Simulation summary

MgGa$_{2}$SeS$_{3}$ (space group Pnma) by HSE06+D3 => unit cell volume 605.9 Å³, number of atoms in the cell 28, volume per atom 21.64 Å³
MnNi$_{3}$ (space group P6$_{3}$/mmc) by PBEsol => unit cell volume (Z = 2) 85.92 Å³, volume per atom 10.74 Å³
Y$_{2}$Pt$_{8}$GaAl (space group Cmmm) by PBEsol => unit cell volume 415.2 Å³, number of atoms in the cell 24, volume per atom 17.30 Å³
MoPt$_{2}$ (space group Immm) by PET-OMAD-S (machine-learned potential) => unit cell volume 89.16 Å³, number of atoms in the cell 6
ZrMn6Ge5Si (space group P-6m2) by r²SCAN => unit cell volume 181.0 Å³, number of formula units Z 1
K$_{4}$Au$_{2}$PSb (space group Amm2) by PBEsol => unit cell volume 485.3 Å³, number of formula units Z 2
SrNiH$_{6}$ (space group R-3m) by rSCAN => unit cell volume (hexagonal axes) 223.7 Å³, number of atoms in the cell 24
GaAlBP$_{3}$ (space group P1) by r²SCAN => unit cell volume 103.0 Å³, number of formula units Z 1